formula & symmetry & case & theory & result & experiment \\
\hline
CuGaAl4 & I41/amd & - & r2SCAN & interband ε$_2$ at 3 eV 23; interband ε$_2$ at 5 eV 4.6 & - \\
rutile-type zirconium oxide & - & P = 2 GPa & r2SCAN & lowest Γ-point phonon frequency excluding acoustic modes (imaginary reported as negative) 109.3 1/cm; isotropic average of the lattice thermal conductivity tensor at 300 K 19.76 W m⁻¹ K⁻¹; κ$_L$ (⊥ c, 300 K) 17.86 W m⁻¹ K⁻¹; lattice thermal conductivity κ$_L$ along c at 300 K 23.58 W m⁻¹ K⁻¹; directionally averaged lattice thermal conductivity at 300 K without isotope scattering 20.06 W m⁻¹ K⁻¹ & ZrO2 (cubic fluorite, Fm-3m) at ambient pressure: thermal conductivity = 2.09 W/(m K); ZrO2 (fluorite, Fm-3m) at ambient pressure: thermal conductivity = 2.1 W/(m K); ZrO2 (phase not stated) at ambient pressure: thermal conductivity = 2 W/(m K) (273 to 1473 K) \\
chalcopyrite BeGeN$_2$ & - & (1 0 1) slab, outermost layer half a layer of N, subsurface Be & r2SCAN & tensile surface stress τ averaged over in-plane directions -0.2 N/m & - \\
tetragonal Al$_2$WO$_6$ & P4$_2$/mnm, No. 136 & electron carriers & HSE06+SOC & Seebeck coefficient at 300 K and a carrier concentration of 1e+18 cm⁻³ -506 μV K⁻¹; Seebeck coefficient at 300 K and a carrier concentration of 1e+19 cm⁻³ -310 μV K⁻¹; Seebeck coefficient at 300 K and a carrier concentration of 1e+20 cm⁻³ -134 μV K⁻¹; Seebeck coefficient at 300 K and a carrier concentration of 1e+21 cm⁻³ -36 μV K⁻¹ & - \\